DFT (r2SCAN) predicts that the (As_Si–Ge_Si) defect complex in α-quartz silicon(IV) oxide has a metastable charge-state transition level (+/0) referenced to the VBM of 3.43 eV.